Simulation summary

[HSE06] Zn3CdTe4 (P-4m2): calculated minimum direct energy gap = 1.987 eV
[r²SCAN+rVV10] amorphous Ge35Sb14Se29Te22 (remark: a learned potential made the glass): high-frequency relative permittivity (ε∞) = 15.3, relative permittivity εr (static) = 32.8
[BEEF-vdW] Cs2SeN2 (R-3m): elastic constant C13 = 6.51 GPa, elastic constant C33 = 25.93 GPa, elastic constant C44 = 6.88 GPa, ν (Hill average) = 0.257, isotropic aggregate VP = 2.451 km s⁻¹, polycrystalline transverse sound velocity = 1.402 km s⁻¹
[r2SCAN] Bi2IrHf6 (P-62m): mean Bader atomic volume of hafnium = 17.9 Å^3, mean Bader atomic volume of iridium = 27.6 Å^3, mean Bader atomic volume of bismuth = 30.9 Å^3
[PET-OMat-S (machine-learned potential)] ZrY2P3 (I4/mmm), (001) biaxial strain, ε = -1%: softest optical mode frequency at q = 0 (negative if unstable) = 100.7 cm^-1
[r²SCAN+rVV10] C6O3N6 (P63/m): net magnetic moment μ = 0.00 μB/atom
[r²SCAN+D4] Hf2ZrSe6 (P-3m1): volume = 25.8 Å3/atom
[r2SCAN] Zn2Ba3P4 (C2/m), (010)-oriented surface, 4.3 Å thick film: CBM depth below vacuum = 1.74 eV
[r2SCAN] FeMnAs4 (P2/m): mean Bader atomic volume of manganese = 11.1 Å^3, mean Bader atomic volume of iron = 10.9 Å^3, mean Bader atomic volume of arsenic = 19.4 Å^3
[r²SCAN+rVV10] amorphous Si63Zn37 oxide (remark: a learned potential made the glass): specific heat capacity in the harmonic approximation at 100 K = 0.260 J/g·K, specific heat capacity in the harmonic approximation at 150 K = 0.383 J/g·K, specific heat capacity in the harmonic approximation at 200 K = 0.481 J/g·K, specific heat capacity in the harmonic approximation at 250 K = 0.562 J/g·K, specific heat capacity in the harmonic approximation at room temperature = 0.627 J/g·K, specific heat capacity in the harmonic approximation at 400 K = 0.725 J/g·K
[r2SCAN] monoclinic GaAlO3 (C2/m), at 300 K: frequency at 50% cumulative lattice thermal conductivity = 102 cm^-1, frequency at 90% cumulative lattice thermal conductivity = 264 cm^-1
[r²SCAN+rVV10] C9H11N3O2 (Cc): formation energy relative to the convex hull = 320 meV/atom, E_coh per atom = 4.69 eV/atom, ρ = 1.43 g cm⁻³